Computed values

PtMgBi₂O₆ (P2₁/c, No. 14) by DFT-HSE06 -> unit cell volume 251.6 Å³, number of atoms in the cell 20
Sn₃Ge₃C₄ (R3m, No. 160) by DFT-r2SCAN -> unit cell volume (hexagonal axes, 30 atoms) 517.5 Å³, volume per atom 17.25 Å³
monoclinic GaInO₃ by DFT-PBEsol -> unit cell volume (Z = 4) 247.6 Å³
Cu₄Ni₂Y₃ (C2/m, No. 12) by DFT-r2SCAN -> unit cell volume (18 atoms) 319.9 Å³
Zn₃RhHf₂ (P4mm, No. 99) by PET-MAD-S 1.6 (machine-learned potential) -> unit cell volume (Z = 1) 98.30 Å³
YSH (P-6m2) by PET-OMat-S (machine-learned potential) -> unit cell volume 45.60 Å³, number of formula units Z 1, volume per atom 15.20 Å³
WHfO₅ (Pmn2₁, No. 31) by SevenNet-l3i5 (machine-learned potential) -> unit cell volume (14 atoms) 205.7 Å³
CuRu₂Nb (P4/mmm, No. 123) by DFT-r2SCAN -> unit cell volume (Z = 1) 55.97 Å³, volume per atom 13.99 Å³
GaLaO₃ (P6₃/mmc, No. 194) by SevenNet-l3i5 (machine-learned potential) -> unit cell volume (10 atoms) 144.2 Å³, volume per atom 14.42 Å³
AgNiCoSb₄ (C2/m, No. 12) by DFT-PBEsol -> unit cell volume 560.1 Å³, number of atoms in the cell 28
SrCAs₂ (R-3m, No. 166) by DFT (LDA) -> unit cell volume (hexagonal axes, Z = 3) 381.2 Å³
Ru2Co3Ni2 (Cm) by MACE-MPA-0 (machine-learned potential) -> unit cell volume (14 atoms) 166.9 Å³, volume per atom 11.92 Å³
MgVSiO4 (Pnma) by DFT-r2SCAN -> unit cell volume 296.2 Å³, number of formula units Z 4
Re₂W₅Ge₂ (I4/mmm, No. 139) by DFT-r2SCAN -> unit cell volume 275.4 Å³, number of atoms in the cell 18, volume per atom 15.30 Å³
GdSF (P4/nmm, No. 129) by DFT-r2SCAN -> unit cell volume (Z = 2) 100.9 Å³, volume per atom 16.82 Å³
Ni₃CoTi₄ (Amm2, No. 38) by SevenNet-0 (machine-learned potential) -> unit cell volume 217.0 Å³, number of formula units Z 2